DFT results

ZrSnS4 (C2/m, monoclinic)
functional: r2SCAN+rVV10
photon energy at which the absorption coefficient reaches 10 μm⁻¹: 1.895 eV
power reflection coefficient at 589 nm: 33.21 %
n at 589 nm: 3.492
extinction coefficient k at 589 nm: 0.856
n at 193 nm: 2.445
extinction coefficient k at 193 nm: 2.309

Li5Ga11Sb6SiSe12 (P1)
functional: r2SCAN+rVV10
net magnetic moment μ: 0.00 Bohr magnetons per atom

CaLaCuS3 (Pnma, orthorhombic)
functional: r2SCAN
E_hull: 25 meV atom⁻¹
cohesive energy: 5.06 eV/atom
ρ: 4.41 g/cc

Rb3MnO3 (P2_1/c, monoclinic)
functional: r2SCAN+U
average volume per atom: 20.3 Å³/atom